DFT results

| Compound | Space group | Functional | Result |
|---|---|---|---|
| C27H18Br2 | C2 | r²SCAN+rVV10 | electric field gradient Vzz at Br 73.3 ×10²¹ V/m²; Br-site field-gradient asymmetry parameter 0.11; magnitude of the Br quadrupole coupling constant 547 MHz; highest zero-field quadrupole resonance frequency of the Br nuclei 274 MHz |
| CaLa5N6 | C2/m | DFT (r2SCAN) | electric field gradient Vzz at Ca -1.77 ×10²¹ V/m²; Ca-site field-gradient asymmetry parameter 0.09; magnitude of the Ca quadrupole coupling constant 1.74 MHz; highest zero-field quadrupole resonance frequency of the Ca nuclei 0.373 MHz |
| CuZr2Se4 | Fd-3m | DFT (r2SCAN) | electric field gradient Vzz at Cu 0.00 ×10²¹ V/m²; electric field gradient Vzz at Zr 2.38 ×10²¹ V/m²; Zr-site field-gradient asymmetry parameter 0.00; magnitude of the Zr quadrupole coupling constant 10.1 MHz; highest zero-field quadrupole resonance frequency of the Zr nuclei 3.03 MHz; electric field gradient Vzz at Se 5.00 ×10²¹ V/m² |
| MgZrSn | P4/nmm | DFT (r2SCAN) | electric field gradient Vzz at Mg -0.51 ×10²¹ V/m²; Mg-site field-gradient asymmetry parameter 0.00; magnitude of the Mg quadrupole coupling constant 2.48 MHz; highest zero-field quadrupole resonance frequency of the Mg nuclei 0.743 MHz; electric field gradient Vzz at Zr -1.01 ×10²¹ V/m²; Zr-site field-gradient asymmetry parameter 0.00 |
| V5MoRu2 | I4/mmm | DFT (r2SCAN) | electric field gradient Vzz at Mo -5.28 ×10²¹ V/m²; Mo-site field-gradient asymmetry parameter 0.00; magnitude of the Mo quadrupole coupling constant 2.81 MHz; highest zero-field quadrupole resonance frequency of the Mo nuclei 0.843 MHz; electric field gradient Vzz at Ru 6.08 ×10²¹ V/m²; Ru-site field-gradient asymmetry parameter 0.02 |
| LaRh5SnP2 | P4/mmm | DFT (r2SCAN) | electric field gradient Vzz at La 5.20 ×10²¹ V/m²; La-site field-gradient asymmetry parameter 0.00; magnitude of the La quadrupole coupling constant 25.9 MHz; highest zero-field quadrupole resonance frequency of the La nuclei 5.55 MHz; electric field gradient Vzz at Sn -6.80 ×10²¹ V/m²; Sn-site field-gradient asymmetry parameter 0.00 |
| TiAgZn4 | P6/mmm | DFT (r2SCAN) | electric field gradient Vzz at Ti -3.21 ×10²¹ V/m²; Ti-site field-gradient asymmetry parameter 0.00; magnitude of the Ti quadrupole coupling constant 19.2 MHz; highest zero-field quadrupole resonance frequency of the Ti nuclei 4.11 MHz; electric field gradient Vzz at Ag -8.36 ×10²¹ V/m²; Ag-site field-gradient asymmetry parameter 0.00 |
| FeAgSb6 | C2/m | r²SCAN+rVV10 | electric field gradient Vzz at Fe -1.77 ×10²¹ V/m²; Fe-site field-gradient asymmetry parameter 0.79; electric field gradient Vzz at Ag 1.01 ×10²¹ V/m²; Ag-site field-gradient asymmetry parameter 0.82 |